{"formula": "Ti2Nb8Rh", "sg": "C2/m, no. 12", "xc": "r2SCAN", "field gradient Vzz (Ti) [×10²¹ V/m²]": -1.44, "field gradient's asymmetry (Ti)": 0.78, "quadrupole coupling size (Ti) [MHz]": 8.61, "highest NQR line (Ti) [MHz]": 1.72, "field gradient Vzz (Rh) [×10²¹ V/m²]": -1.44, "field gradient's asymmetry (Rh)": 0.75}
{"formula": "BaSn(SO4)2", "sg": "P-3", "xc": "r2SCAN", "field gradient Vzz (Ba) [×10²¹ V/m²]": -3.18, "field gradient's asymmetry (Ba)": 0.00, "quadrupole coupling size (Ba) [MHz]": 18.1, "highest NQR line (Ba) [MHz]": 9.07, "field gradient Vzz (Sn) [×10²¹ V/m²]": -4.66, "field gradient's asymmetry (Sn)": 0.00}